DFT results

According to r2SCAN meta-GGA, RuZn (space group P4/nmm) has a nearest neighbours (Ru–Ru) of 2.58 Å and a nearest neighbours (Zn–Zn) of 2.62 Å.
According to HSE06 hybrid DFT, BaCuSO (space group Pmmm) (-1.5% uniaxial strain along [001]) has a volume of 20.1 Å³ per atom.
At the r2SCAN+SOC level, ZnGa<sub>2</sub>Te<sub>3</sub>Se (space group P1) shows a undoped Seebeck coefficient (best conducting, 600 K) of -368 μV/K, a undoped Seebeck coefficient (best conducting, 900 K) of -279 μV/K, a undoped Seebeck coefficient (second, 600 K) of -390 μV/K, a undoped Seebeck coefficient (second, 900 K) of -252 μV/K, a undoped Seebeck coefficient (third, 600 K) of -588 μV/K and a undoped Seebeck coefficient (third, 900 K) of -392 μV/K.
According to r2SCAN meta-GGA, Nb<sub>4</sub>V<sub>2</sub>Si<sub>5</sub> (space group Ibam) has a highest phonon frequency of 461 cm-1, a mean phonon frequency of 263 cm-1, a Debye temperature of the mean phonon frequency of 504 K, a widest phonon gap of 0 cm-1, a zero point energy of 48.9 meV/atom and an isochoric specific heat at 298 K of 0.386 J/(g K).
At the r2SCAN meta-GGA level, HfZr<sub>3</sub>Au<sub>2</sub> (space group P4mm) shows an electrons per atom (filled shells, Hf 5d) of 3.0, a band centre from the Fermi level (filled shells, Hf 5d) of -2.04 eV, an electrons per atom (filled shells, Zr 4d) of 3.1, a band centre from the Fermi level (filled shells, Zr 4d) of -1.73 eV, an electrons per atom (filled shells, Au 5d) of 9.5 and a band centre from the Fermi level (filled shells, Au 5d) of -5.35 eV.
At the r2SCAN meta-GGA level, CoNi7Cu4 (space group P-3m1) shows an elastic constant (C11) of 347 GPa, an elastic constant (C12) of 133 GPa, an elastic constant (C13) of 112 GPa, an elastic constant (C33) of 362 GPa, an elastic constant (C44) of 67.3 GPa and an elastic constant (C14) of -35.2 GPa.
According to r2SCAN+U, wurtzite MnO (for T = 300 K) has a median free path (heat carriers) of 40 nm, a median speed (heat carriers) of 2.5 km/s and a median lifetime (heat carriers) of 13 ps.
At the r2SCAN meta-GGA level, Lu<sub>2</sub>Ti<sub>2</sub>O<sub>7</sub> (space group C2/m) shows a highest phonon frequency of 945 cm-1, a highest longitudinal phonon frequency at gamma of 945 cm-1, a mean phonon frequency of 362 cm-1, a Debye temperature of the mean phonon frequency of 694 K, a widest phonon gap of 24 cm-1 and a zero point energy of 67.3 meV/atom.
At the r2SCAN+rVV10 level, Al<sub>2</sub>Sn<sub>2</sub>O<sub>5</sub> (space group P2<sub>1</sub>) shows a formation energy of -2.48 eV per atom.
According to r2SCAN meta-GGA, La<sub>2</sub>Bi<sub>2</sub>Ti<sub>3</sub>O<sub>12</sub> (space group Fmm2) has a bulk over shear modulus of 1.48, a longitudinal sound speed of 5.19 km/s, a transverse sound speed of 3.10 km/s, a mean sound speed of 3.43 km/s, a Debye temperature of 436 K and a minimum lattice thermal conductivity of 1.2 W/(m K).
At the r2SCAN+SOC level, the (110) surface of La4HfAs5 (space group I4) (13.3 Å film) (remark: doubtful: it includes the strain energy of another functional's geometry) shows a surface energy of 0.99 J/m².
At the r2SCAN+rVV10 shifted to the HSE06 gap level, C<sub>8</sub>H<sub>10</sub>N<sub>2</sub>OS (space group P-1) shows an onset of direct absorption at 1 per μm of 4.44 eV, a calculated onset above band gap of 0.09 eV, an onset of direct absorption at 10 per μm of 4.48 eV, a direct absorption at 589 nm of 0.00 per μm and an efficiency of an ideal solar cell 0.5 μm thick by direct absorption of 0.0 %.
According to HSE06 hybrid DFT, a Cu-for-W substitution in 2H-WSe<sub>2</sub> has a zero phonon line (electron capture at charge 0) of 0.83 eV, a relaxation energy (electron capture at charge 0) of 0.07 eV, an emission peak if radiative (electron capture at charge 0) of 0.77 eV and an emission width at 300 K (electron capture at charge 0) of 0.14 eV.
At the r2SCAN meta-GGA level, YZr<sub>2</sub>N<sub>3</sub> (space group I4/mmm) shows a colour CIELAB (L*) of 88, a colour CIELAB (a*) of -7, a colour CIELAB (b*) of 79 and a colour CIELAB (C*) of 79.
According to r2SCAN meta-GGA, Ca<sub>2</sub>In (space group Pnma) has a highest phonon energy of 24 meV.
At the r2SCAN+rVV10 with HSE06 band edges level, a Cd vacancy defect in CdZnSe<sub>2</sub> (space group Pmn2<sub>1</sub>) (remark: further charges may be stable) shows an emission width at 300 K (electron capture at charge -1) of 0.29 eV.